{"formula": "Ta4MoRh", "sg": "P4/mmm", "xc": "r²SCAN", "number of electrons in occupied 5d states per Ta atom": 3.9, "centroid of the occupied Ta 5d PDOS (E_F = 0) [eV]": -2.46, "number of electrons in occupied 4d states per Mo atom": 5.3, "centroid of the occupied Mo 4d PDOS (E_F = 0) [eV]": -2.16, "number of electrons in occupied 4d states per Rh atom": 8.2, "centroid of the occupied Rh 4d PDOS (E_F = 0) [eV]": -3.71}
{"formula": "Cs2SnBrCl3", "sg": "No. 107", "xc": "r²SCAN+rVV10 shifted to the HSE06 gap", "long-wavelength refractive index": 1.96, "high-frequency relative permittivity": 3.85, "refractive index at 589 nm": 2.36, "optical anisotropy Δn in the long-wavelength limit": 0.156, "birefringence (λ = 589 nm)": 0.638, "energy at which direct absorption first reaches 1 per micrometre [eV]": 1.98}
{"formula": "Nb2Pd8Ga", "sg": "No. 71", "xc": "r²SCAN", "real dielectric function ε_1(633 nm)": 7.1, "imaginary part of the dielectric constant at a wavelength of 633 nm": 34}
{"formula": "In2AlCrO6", "sg": "No. 146", "xc": "r²SCAN + SOC", "orbital moment μ_L of Cr for spins parallel to the c axis [μB]": -0.026, "orbital moment of Cr for a-axis magnetisation [μB]": -0.025}
{"formula": "CaPd3O4 (111)", "sg": "No. 223", "xc": "r²SCAN", "surface energy γ [J m⁻²]": 1.59}
{"formula": "K5TlF6", "sg": "C2/m", "xc": "r²SCAN", "E_above_hull [meV per atom]": 9, "crystal binding energy relative to isolated atoms [eV per atom]": 3.71, "density ρ [g/cm³]": 3.69, "SOC-corrected formation energy [eV per atom]": -2.730}
{"formula": "Rb3BAs2", "sg": "No. 15", "case": "at 4.5 GPa", "xc": "r²SCAN", "frequency of the lowest Γ-point optical mode (negative values denote imaginary frequencies) [cm⁻¹]": 44.85}
{"formula": "In2Bi2Te5", "sg": "No. 164", "xc": "r²SCAN+D4", "enthalpy of formation [eV per atom]": -0.31}
{"formula": "Sc2Ir5Ge", "sg": "No. 55", "xc": "r²SCAN", "bare Drude plasma energy [eV]": 2.84, "minimum principal-axis bare plasma energy ħω_p,min [eV]": 2.24, "lowest plasmon energy [eV]": 13.53, "percentage of solar radiation absorbed by an opaque slab [%]": 43, "VLT (10 nm film) [%]": 16, "width of the hyperbolic frequency range [eV]": 0.00}
{"formula": "KRbH2F4", "sg": "No. 97", "case": "at 2 GPa", "xc": "PBEsol", "calculated smallest direct gap [eV]": 7.223}
{"formula": "Cu2InGaO4", "sg": "No. 164", "xc": "Boltzmann equation in r²SCAN", "relative coherence contribution to the lattice thermal conductivity at 300 K (BTE, r2SCAN) [%]": 1.91, "max/min LTC anisotropy at 300 K (DFT-r2SCAN + BTE)": 2.16, "κ_lat along the lowest-conductivity axis (T = 300 K, BTE, r²SCAN) [W m⁻¹ K⁻¹]": 9.95, "mean phonon Γ/ω at 300 K (r2SCAN BTE) [%]": 2.05, "r2SCAN direction-averaged lattice thermal conductivity κ_L at 300 K [W m⁻¹ K⁻¹]": 13.8}
{"formula": "PbTe(100) (Fm-3m)/InSb(100) (F-43m) heterojunction", "xc": "r²SCAN+rVV10 with HSE06 band edges", "valence-band offset (PbTe minus InSb) [eV]": -0.478, "conduction-band offset (PbTe minus InSb) [eV]": -0.181}
{"formula": "RbNp2SbS8", "sg": "No. 8", "xc": "HSE06", "calculated energy band gap [eV]": 1.94}
{"formula": "Mg3Y4Sn", "sg": "No. 166", "case": "Mg-site Pb (next to 3 Mg, 3 Sn and 8 Y), 1 in 12", "xc": "PBEsol", "energy of substitution [eV]": -1.07}
{"formula": "NbRh3(100) (Pm-3m) on a TlBiS2(10-14) (R-3m) substrate", "xc": "r²SCAN+rVV10", "smallest cross-interface atomic separation [Å]": 2.29, "dipole potential step across the interface [eV]": 1.03}
{"formula": "BaO(100) (Fm-3m) on a RbF(100) (Fm-3m) substrate", "xc": "r²SCAN+rVV10", "work per unit area to separate the interface into two free surfaces [J m⁻²]": 0.713, "smallest cross-interface atomic separation [Å]": 2.79, "dipole potential step across the interface [eV]": 0.720}